DFT results

* Y3CoPd2Sn3 (space group P-62m): DFT-r2SCAN net magnetic moment 0.00 μB/atom
* monoclinic rubidium molybdate: DFT-HSE06 calculated least direct gap 6.11 eV
* LaPtSi2 (space group Cmcm): DFT-r2SCAN volume 19.7 Å³/atom
* CsLuI2Cl2 (space group C2/c): r2SCAN+rVV10 volume 41.2 Å³/atom
* CrP2O7 (space group P21): DFT-r2SCAN density 3.04 g/cm³, energy above competing phases 10 meV/atom, cohesive energy 5.27 eV/atom
* AgNiF3 (space group Pnma): r2SCAN+U density 6.11 g/cm³, energy above competing phases -8 meV/atom
* Ge3Sn (space group P-4m2): PET-OMAD-S (machine-learned potential) bulk modulus 55 GPa
* TiPdGe (space group F-43m): DFT-PBEsol formation energy -0.66 eV/atom